Computed values

Ba2IClF2 (space group #99) / r²SCAN+rVV10 / mean net atomic charge of Ba from Bader analysis: 1.64 e / mean net atomic charge of I from Bader analysis: -0.74 e / mean net atomic charge of Cl from Bader analysis: -0.82 e / mean net atomic charge of F from Bader analysis: -0.85 e
Ag4Au5Sn (space group P4/mmm) / r2SCAN / Ag 4d projected DOS at the Fermi level (states/eV per Ag atom): 0.047 / Au 5d projected DOS at the Fermi level (states/eV per Au atom): 0.071 / Sn 5s projected DOS at the Fermi level (states/eV per Sn atom): 0.11 / Sn 5p projected DOS at the Fermi level (states/eV per Sn atom): 0.41
Cd2GeAs4 (space group #62) / a fit to the RPA's screening (on r²SCAN's bands) / range-separation parameter of the model dielectric function: 1.18 Å⁻¹
Pt2SnHfTe8 (space group #10) / rev-vdW-DF2 / ΔH_f: -0.35 eV/atom
RhGaS3 (space group #62), free carriers (electrons) / HSE06 + spin-orbit coupling / Seebeck coefficient at 600 K and a carrier concentration of 1e+18 cm⁻³: -750 uV/K / Seebeck coefficient at 600 K and a carrier concentration of 1e+19 cm⁻³: -552 uV/K / Seebeck coefficient at 600 K and a carrier concentration of 1e+20 cm⁻³: -356 uV/K / Seebeck coefficient at 600 K and a carrier concentration of 1e+21 cm⁻³: -173 uV/K
GaAlIn2Se4 (space group #121) / PBEsol / V/N: 24.6 Å³/atom
BaYAuS3 (space group Cmcm), S vacancy, site 8f at 0 0.37 0.55 / DD-RSH-CAM (remark: further charges may be stable; By its imaginary polar vibration the perfect crystal would distort at 0 K, and these numbers are for the undistorted form) / (2+/0) CTL above the VBM: 1.01 eV / (2+/0) CTL below the CBM: 1.82 eV
AuAg2Sc (space group #119) / r2SCAN / reflectance at 450 nm: 41 % / reflectance at 550 nm: 45 % / reflectance at 633 nm: 52 % / reflectance at 650 nm: 53 %
scheelite-type ScVO4 (space group I41/a), (001) surface, 13.2 Å film / PET-MAD-S 1.6 (machine-learned potential) / E_surf: 0.64 J/m²
Al2TiI4Br4 (space group C2/m) / r²SCAN+U+rVV10 / V/N: 34.9 Å³/atom
Al2GaZn (space group #194) / r2SCAN / reflectance at 450 nm: 90 % / reflectance at 550 nm: 90 % / reflectance at 633 nm: 90 % / reflectance at 650 nm: 90 %
V2AlO4 (space group #141) / r²SCAN+U / Al 3p PDOS per atom integrated over occupied states: 0.7 / occupied Al 3p band center relative to the Fermi level: -6.75 eV / V 3d PDOS per atom integrated over occupied states: 3.3 / occupied V 3d band center relative to the Fermi level: -2.41 eV / O 2p PDOS per atom integrated over occupied states: 5.1 / occupied O 2p band center relative to the Fermi level: -5.61 eV